OFR2 gives fcc Ca a bulk modulus of 19 GPa. Measurements on it find a bulk modulus of 17.5 GPa (298 K).
DFT (r2SCAN) gives GeSi8As7 [P2/m] a bulk modulus of 33 GPa.
DFT (r2SCAN) gives Mg₄In₃ [P6₃/m] a bulk modulus of 44 GPa.
r2SCAN+U+rVV10 predicts that Cs₃CoCl₇ [P2₁/c] has a bulk modulus of 19 GPa.
GFN1-xTB (tight binding) gives hcp Pt [P6₃/mmc] (remark: doubtful: it relaxed to a cell whose proportions differ from the given one's by over 8%) a bulk modulus of 152 GPa. As measured, Pt (Fm-3m) has a bulk modulus of 276.4 GPa (300 K, isothermal, reduced from shock-wave data).
DFT (r2SCAN) gives monazite-type SrCrO₄ a bulk modulus of 61 GPa.
r2SCAN+rVV10 predicts that C₆H₁₈Cl₂N₁₈NiO₄ [P3] has a bulk modulus of 24 GPa.
r2SCAN+D4 predicts that ScOBr [R-3m] has a bulk modulus of 42 GPa.
DFT-PBEsol gives ScZr₃N [Pm3̄m] a bulk modulus of 133 GPa.
DFT (LDA) gives Mn₂Rh₂Co₂AlGa [P4̄m2] (m/n superlattice, m = 1, n = 1) a bulk modulus of 233 GPa.
DFT (r2SCAN) gives Zn₂VN₃ [Imm2] a bulk modulus of 173 GPa.
DFT (r2SCAN) gives CsCl-type CaPd [Pm3̄m] a bulk modulus of 61 GPa.